Computed values

Pt3Te4(0001) deposited on Te(10-10) | r²SCAN+rVV10 with HSE06 band edges (remark: this method failed a lab check: a barrier's change between two metals on one substrate) | Schottky barrier to the conduction band 0.40 eV | Schottky barrier to the valence band 0.01 eV
tetragonal PtBaAs (I41md, #109) | r²SCAN+rVV10 | DOS at the Fermi level 0.50 per eV per atom
tetragonal Ga3NiCo2 (P4/mmm, #123), -0.5% biaxial strain in the (001) plane | PBEsol | density of states within about 0.2 eV of the Fermi energy 0.514 states/eV per atom | E_strain 0.159 meV per atom | mean in-plane stress (negative in compression) -0.462 GPa
tetragonal GaTlRb2Cl6 (P4/mmm, #123) | r²SCAN | ΔEf -1.50 eV/atom
PrMgNi4 (F-43m) | r²SCAN | centroid of the Pr-projected phonon DOS 124 cm^-1 | centroid of the Mg-projected phonon DOS 222 cm^-1 | centroid of the Ni-projected phonon DOS 170 cm^-1
monoclinic PtLa6Cl11 (C2/m, #12) | r²SCAN+rVV10 | average volume of lanthanum atoms by Bader partitioning 22.3 Å³ | average volume of platinum atoms by Bader partitioning 36.9 Å³ | average volume of chlorine atoms by Bader partitioning 29.1 Å³
monoclinic Ti4N5 (C2/m, #12) | r²SCAN | cell volume per atom 10.3 Å^3/atom
PbGaAlS4 (P4/nbm) | LDA | lowest optical phonon frequency at Γ (imaginary shown as negative) 25.74 cm^-1